DFT results

intermetallic Ir₂Zn₂Al (I4/mmm), neutral V(Zn), Zn-rich | DFT-r2SCAN | defect formation energy 1.40 eV
Al2GeTe (I-42d), neutral Al vacancy, Al-rich | r²SCAN+rVV10 | defect formation energy 2.44 eV
Sc₄SeS₃ (P6₃/mmc), neutral V(S) (site 2 of 2), 48-atom cell, from the pure elements | DFT-PBEsol | defect formation energy 4.36 eV
cadmium mercury zinc sulfide Cd₂HgZnS₄ (Pmm2), neutral Zn(Cd), 32-atom cell, from the pure elements | rVV10 (remark: doubtful: it includes the strain energy of another functional's geometry) | defect formation energy -0.53 eV
iron nickel phosphide FeNiP (P6̄2m), neutral V(P), site 2d at 1/3 2/3 0.5, P-rich | DFT-r2SCAN | defect formation energy 2.27 eV
La9ScSn2 (P4/mmm), neutral Sn vacancy, 24-atom cell, from the pure elements | DFT (LDA) (remark: doubtful: it includes the strain energy of another functional's geometry) | defect formation energy 3.64 eV
Sn₄SeTe₃ (Cmmm), neutral Se(Te) (site 2 of 2), 32-atom cell, from the pure elements | PET-OMat-S (machine-learned potential) | defect formation energy -0.31 eV
Al₃GaN₃P (Amm2), neutral V(P), 64-atom cell, from the pure elements | r²SCAN+D3(BJ) (remark: doubtful: it includes the strain energy of another functional's geometry) | defect formation energy 0.40 eV